{"formula": "Ag₂CdSiS₄(110) slab", "sg": "No. 31", "xc": "r2SCAN+rVV10", "specific surface energy [J/m²]": 0.41}
{"formula": "ZrTa4Mn5", "sg": "R-3m", "case": "(0001) surface, no spin", "xc": "r2SCAN meta-GGA", "specific surface energy [J/m²]": 3.02}
{"formula": "FeCo2B", "sg": "Pnma", "case": "(010) surface, 16.3 Å film", "xc": "r2SCAN meta-GGA", "specific surface energy [J/m²]": 2.92}
{"formula": "ordered GaAs₀.₅Sb₀.₅(110) slab", "sg": "No. 31", "case": "8.1 Å film", "xc": "SevenNet-l3i5+D3(BJ) (machine-learned potential)", "specific surface energy [J/m²]": 0.80}
{"formula": "Cd₄BeSe₅(210) slab", "sg": "No. 82", "xc": "r2SCAN+rVV10", "specific surface energy [J/m²]": 0.50}
{"formula": "ScIrGa₂(001) slab", "sg": "No. 11", "case": "4.8 Å film", "xc": "DFT (PBEsol)", "specific surface energy [J/m²]": 1.41}
{"formula": "BaAu₃Sb(011) slab", "sg": "No. 63", "xc": "r2SCAN meta-GGA", "specific surface energy [J/m²]": 0.49}
{"formula": "Zn₃Al₂Se₆(10-10) slab", "sg": "No. 146", "xc": "r2SCAN meta-GGA", "specific surface energy [J/m²]": 0.51}